Simulation summary

cubic BaCuSi(201) surface (P2_13)
functional: r2SCAN+rVV10
adsorption energy of whole NH3 in the try's functional: -0.86 eV